crystal; space group; system; method; remark; result
SrPdCu4; P-6m2; -; AM05; doubtful: it includes the strain energy of another functional's geometry; formation energy per atom -0.15 eV/atom
ordered RhIn0.75Ga0.25 (104) surface; P4/mmm; top layer Rh4In3Ga, then Rh4In3Ga; r2SCAN; -; shift of the outer Ga atoms toward the vacuum, relative to the slab midplane -0.11 Å
scandium oxyfluoride; P2_1/c; hole carriers; r2SCAN+SOC; -; "S (300 K, doping 1e+18 cm⁻³) 769 μV K⁻¹; S (300 K, doping 1e+19 cm⁻³) 571 μV K⁻¹; S (300 K, doping 1e+20 cm⁻³) 373 μV K⁻¹; S (300 K, doping 1e+21 cm⁻³) 179 μV K⁻¹"
SrPd2Ag2Al; Cmmm; -; r2SCAN; -; "spectral reflectance R(λ) at 450 nm 56 %; spectral reflectance R(λ) at 550 nm 62 %; spectral reflectance R(λ) at 633 nm 66 %; spectral reflectance R(λ) at 650 nm 64 %"
ZrTi2Rh2In3; Amm2; -; r2SCAN; -; "second-order elastic constant C44 60.9 GPa; second-order elastic constant C55 62.2 GPa; second-order elastic constant C66 63.5 GPa"
hafnium nitride; P6_3/mmc; -; r2SCAN; doubtful; mean Fermi speed 5.092 10⁵ m/s
Rb3AsSe4; Pnma; -; r2SCAN+rVV10; -; "rms atomic displacement of rubidium per Cartesian direction at 298 K 0.179 Å; rms atomic displacement of arsenic per Cartesian direction at 298 K 0.129 Å; rms atomic displacement of selenium per Cartesian direction at 298 K 0.158 Å"
Eu2MnSbO7; Imma; -; r2SCAN+U; -; "J_s 1.35 T; spin polarisation P(E_F) 100 %"
TlCuThSe3; Cmcm; point defect Th_Cu; r2SCAN+rVV10 with HSE06 band edges; -; "number of singly occupied orbitals in the +3 charge state 0.00; number of singly occupied orbitals in the +2 charge state 1; number of singly occupied orbitals in the -3 charge state 2"
AgInSnS4; Imma; -; r2SCAN+SOC; The undoped crystal's own electrons and holes change the coefficient by 10 μV/K or more up to 10¹⁹ per cm³ at 900 K, and the second set's often at heavier doping and lower temperature too. Those values hang on the gap, and on giving electrons and holes the same relaxation time. r2SCAN usually makes a gap too narrow. HSE06 gives these bands a gap of 1.45 eV; "undoped a-axis Seebeck coefficient at 600 K -384 μV K⁻¹; undoped a-axis Seebeck coefficient at 900 K -281 μV K⁻¹; intrinsic Seebeck coefficient along the b axis at 600 K -611 μV K⁻¹; intrinsic Seebeck coefficient along the b axis at 900 K -406 μV K⁻¹; Seebeck coefficient S_c of the undoped material at 600 K -554 μV K⁻¹; Seebeck coefficient S_c of the undoped material at 900 K -381 μV K⁻¹"
Cs3InSb2; Pnma; -; r2SCAN+rVV10; -; magnetization M 0.00 μB/atom
Ag3Cl2F2; P-1; -; r2SCAN; -; bulk modulus B 40 GPa
Ca3Ni4Cu4; I-43m; -; r2SCAN; -; "interband contribution to ε_2 at 0.5 eV 32; interband contribution to ε_2 at 0.75 eV 72; interband contribution to ε_2 at 1 eV 82; interband contribution to ε_2 at 1.25 eV 39; interband contribution to ε_2 at 1.5 eV 25; interband contribution to ε_2 at 2 eV 16"
Cu2InAlS4; I-4; -; r2SCAN; -; "per-atom electron population of the occupied S(3p) states 4.8; VBM-referenced center of mass of the occupied S 3p partial DOS -4.10 eV"
Sr3CaO4; Pm-3m; -; r2SCAN; -; volume 16.4 Å3/atom
dimolybdenum carbide; P-31m; -; r2SCAN+DMFT at 600 K with a fixed double counting; -; magnetic-ion PDOS normalized to the total DOS at the poorer DMFT gap edge (0 when the gap is absent or determined by a wide band) 0.00 %
CaIrVO6; C2/c; -; r2SCAN; -; "shear modulus 49.7 GPa; E 130 GPa; ν 0.31; theoretical density 5.68 g/cc; B 111 GPa; A_U 0.96"
Ag2Ga2SeS3; C2; (110) surface; r2SCAN; -; surface energy per unit area 0.43 J m⁻²
TaRh2Ni; P4/mmm; -; HSE06; without LO-TO splitting; highest optical phonon frequency at Γ 244 cm^-1
Na3Cd4VS8; P-4; -; r2SCAN+rVV10; -; "shear modulus 9 GPa; E 24 GPa"
TiGeO4; I-4m2; -1.2% equibiaxial strain in (001); r2SCAN; -; calculated band gap E_g 3.01 eV
ScAgCuAl; F-43m; point defect Va_Al⁰, supercell size: 32 atoms, reference: pure elements; PET-MAD-S 1.6 (machine-learned potential); -; defect formation enthalpy ΔH_f 2.15 eV
NaBaP3O9; P212121; O vacancy, site 4a at 0.18 0.69 0.13, in the growth that favours it most; r2SCAN with HSE06 band edges; further charges may be stable; defect formation energy at mid-gap 1.16 eV
V6GaSb; Pm-3; -; r2SCAN; -; calculated band gap E_g 0.00 eV